InPtSc (112̄1) surface in #189 by PET-MAD => adsorption energy of whole CH4 by a learned potential, which relaxed the structures -0.40 eV, energy of CH4's fragments side by side by a learned potential, which relaxed the structures 0.00 eV